DFT results

Sn2GeSi [I-42d, #122] was studied in HSE06+D3, where its calculated minimum direct band gap equals 0.94 eV, its ρ equals 5.22 g/cc and its energy above the lowest-energy combination of other phases equals 89 meV atom⁻¹.
wurtzite CdSe [P63mc] (on the r2SCAN+rVV10 structure) was studied in HSE06 with spin-orbit coupling, where its calculated minimum direct band gap equals 1.45 eV. Measurements on CdSe (P63mc) find a band gap of 1.74 eV (300 K).
pyrite-type MgTe2 was studied in HSE06, where its calculated minimum direct band gap equals 1.84 eV.
Within HSE06, CaCuN [P4/mmm] is found to have a calculated minimum direct band gap of 1.16 eV, a calculated E_gap with SO coupling of 0.42 eV and a calculated SOC-corrected minimum direct gap of 1.12 eV.